{"compound": "Sb(SO₄)₂", "space_group": "P-3m1", "method": "r2SCAN+rVV10", "visible light transmission (VLT) through a 10 nm film [%]": 73, "width of the hyperbolic frequency range [eV]": 0.86, "mean imaginary dielectric constant ε₂ due to interband transitions at wavelengths of 800 to 2500 nm": 0.00}